Calculated properties

We ran r²SCAN+rVV10 on Cd₄AsI₅ in P3m1, no. 156 and found that its unit cell volume (10 atoms) is 350.6 Å³.
When AuCr2GaO4 in C2/m is calculated with GGA-PBE (remark: not the ground state), the unit cell volume is 193.2 Å³ and the number of formula units Z is 2.
We ran r²SCAN+rVV10 on AcAsS in P2₁/m, no. 11 and found that its unit cell volume (Z = 2) is 156.1 Å³.
We ran r2SCAN meta-GGA on Sr₂AgO₂I in R3̄m, no. 166 and found that its unit cell volume (hexagonal axes, Z = 3) is 449.2 Å³.
When W₂CoRuCu₃Ni in C2/m, no. 12 is calculated with GAM, the unit cell volume is 208.6 Å³ and the number of atoms in the cell is 16.
When cotunnite-type calcium hydride in Pnma, no. 62 is calculated with optB86b-vdW, the unit cell volume (Z = 4) is 139.2 Å³.
We ran GGA-PBEsol on Ga₃AlAs₂P₂ in Pmm2, no. 25 and found that its unit cell volume is 171.3 Å³, its number of formula units Z is 1 and its volume per atom is 21.41 Å³.
We ran r2SCAN meta-GGA on PtCu in P4/nmm and found that its unit cell volume (Z = 2) is 53.61 Å³ and its volume per atom is 13.40 Å³.
When In2Se2S in Cc is calculated with r²SCAN+rVV10, the unit cell volume (Z = 4) is 562.8 Å³.
When Y2SiMoO8 in I-4 is calculated with CHGNet 0.3.0+D3(BJ) (machine-learned potential), the unit cell volume (24 atoms) is 281.7 Å³.
When TiSnTaSe6 in P3m1 is calculated with rVV10, the unit cell volume is 217.8 Å³, the number of atoms in the cell is 9 and the volume per atom is 24.20 Å³.
When nine-layer rhombohedral barium ruthenate is calculated with HSE06+D3, the unit cell volume (hexagonal axes) is 597.6 Å³ and the number of atoms in the cell is 45.
We ran vdW-DF2 on Si₄PN₃ in C2/m, no. 12 and found that its unit cell volume (Z = 4) is 487.0 Å³.
When GaAlNSb in Cc, no. 9 is calculated with r2SCAN meta-GGA, the unit cell volume is 287.5 Å³ and the number of formula units Z is 4.
We ran GGA-PBEsol on LaRu₂RhB₂ in Cmmm, no. 65 and found that its unit cell volume is 159.3 Å³ and its number of formula units Z is 2.
When NiPd9Sn2 in P4/mmm is calculated with r2SCAN meta-GGA, the unit cell volume (12 atoms) is 185.2 Å³.